Computed values

FeOPdTe (No. 129) / CHGNet 0.3.0 (machine-learned potential) (remark: doubtful: it relaxed to a cell whose proportions differ from the given one's by over 8%) / polycrystalline shear modulus in the Voigt-Reuss-Hill approximation: 17.06 GPa / modulus of elasticity (Hill average): 47.80 GPa / elastic modulus C11: 117.7 GPa / elastic modulus C12: 97.35 GPa / elastic modulus C13: 53.25 GPa / elastic modulus C33: 100.6 GPa
AgIr2La2 (No. 71) / DFT (r2SCAN) / electric field gradient Vzz at La: 9.55 ×10²¹ V/m² / La quadrupolar coupling magnitude: 47.6 MHz / La NQR frequency ν_NQR (highest line): 10.0 MHz / electric field gradient Vzz at Ag: 17.2 ×10²¹ V/m² / asymmetry parameter of the electric field gradient at Ag: 0.59
Li16N8Nb2O (No. 148) / DFT (r2SCAN) / elastic constant C11: 174 GPa / elastic constant C12: 36.2 GPa / elastic constant C13: 54.5 GPa / elastic constant C33: 142 GPa / elastic constant C44: 85.2 GPa / elastic constant C14: 0.1 GPa
C13H10N2O4 (P21) / r²SCAN+rVV10 / hole effective mass along the b axis: 3.1 m₀ / hole effective mass along [100]: 5.7 m₀